DFT results

Ba<sub>2</sub>Cu<sub>3</sub>PdSb<sub>4</sub> (P-4m2, no. 115) by DFT (r2SCAN) -> mean Bader effective charge Q<sub>B</sub> of Ba 1.28 e, mean Bader effective charge Q<sub>B</sub> of Pd -0.55 e, mean Bader effective charge Q<sub>B</sub> of Cu -0.10 e, mean Bader effective charge Q<sub>B</sub> of Sb -0.42 e
In<sub>2</sub>NiO<sub>8</sub>Pu (C2/m, no. 12) by hybrid DFT (HSE06) -> largest magnitude of the magnetisation integrated over one Pu-centred atomic sphere 1.17 μ_B, largest magnitude of the magnetisation integrated over one Ni-centred atomic sphere 0.97 μ_B
wurtzite beryllium oxide (P6<sub>3</sub>mc, no. 186), +4.5% shear strain between [1-100] and [11-20] by Tersoff (force field) -> strain energy per atom 8.516 meV/atom, shear stress τ 8.142 GPa
Ba2Sn3O8 (C2/m), N on O's site, site 4i at 0.09 0 0.4 by r2SCAN with HSE06 band edges -> charge-state transition level (2+/3+) under the CBM 3.51 eV, charge-state transition level (1−/0) referenced to the VBM 2.02 eV, charge-state transition level (1−/0) under the CBM 1.85 eV
Ce<sub>4</sub>NiOS<sub>6</sub> (P6<sub>3</sub>mc, no. 186) by hybrid DFT (HSE06) -> theoretical smallest valence-to-conduction band separation at the same k-point 1.24 eV
Fe9O10 (P-1) by the RPA on the spins' coupling (on r2SCAN+U's orbitals) -> E<sub>AFM</sub> − E<sub>FM</sub> (RPA) -39 meV per magnetic atom
NaI(100) on a Ca<sub>3</sub>VN<sub>3</sub>(100) substrate by r2SCAN+rVV10 with HSE06 band edges -> E<sub>v</sub>(NaI) - E<sub>v</sub>(Ca<sub>3</sub>VN<sub>3</sub>) -2.38 eV, E<sub>c</sub>(NaI) - E<sub>c</sub>(Ca<sub>3</sub>VN<sub>3</sub>) 0.181 eV
Ba<sub>2</sub>LaO<sub>6</sub>U (I4/m, no. 87) by r2SCAN+U shifted to the HSE06 gap -> long-wavelength limit of the optical refractive index n<sub>∞</sub> 1.99, high-frequency dielectric constant 3.94, real part of the complex refractive index at 589 nm 2.02, optical birefringence (λ → ∞) 0.036, 589 nm birefringence 0.038, Abbe no. 37
Cu<sub>16</sub>In<sub>7</sub>O<sub>32</sub>Sb (C2, no. 5) by r2SCAN+U -> B<sub>0</sub> 161 GPa
Ag<sub>2</sub>Pd<sub>3</sub>Sn<sub>2</sub> (R3m, no. 160) by DFT (r2SCAN) -> ΔH<sub>f</sub> -0.33 eV per atom
Ge<sub>6</sub>MnSe<sub>8</sub> (R-3, no. 148) by r2SCAN + spin-orbit coupling -> spin-only saturation magnetization μ₀M_s 0.09 T
Fe<sub>2</sub>Lu<sub>2</sub>O<sub>7</sub> (Fd-3m, no. 227) by r2SCAN+U -> unscreened plasma energy of the conduction electrons 2.26 eV, solar absorptance of an opaque sample 73 %, light transmittance τ<sub>v</sub> of a 10 nm layer 74 %, interband ε<sub>2</sub> averaged over 800–2500 nm 8.4
AgCu4Sm (110) (F-43m, #216), top layer SmCu2Ag, then 2 Cu and, on the other side, top layer 2 Cu, then SmCu2Ag by DFT (r2SCAN) -> mean specific surface energy 1.57 J/m^2, mean tensile surface stress τ (in-plane average) 1.0 N/m
Pt<sub>5</sub>Se<sub>4</sub> (P2<sub>1</sub>/c, no. 14) by AM05 -> ΔH<sub>f</sub> -0.30 eV per atom; vs experimental value: formation enthalpy = -241.67 kJ/mol
CoGa<sub>2</sub>Ni (Fm-3m, no. 225) by the RPA on formation and cohesion (on r2SCAN's orbitals) -> RPA cohesive energy 3.74 eV per atom
C<sub>13</sub>H<sub>10</sub>Cl<sub>2</sub>N<sub>2</sub>PtS (P-1, no. 2) by r2SCAN+rVV10 -> minimum nitrogen–platinum bond distance d<sub>min</sub> 1.96 Å, minimum platinum–chlorine bond distance d<sub>min</sub> 2.30 Å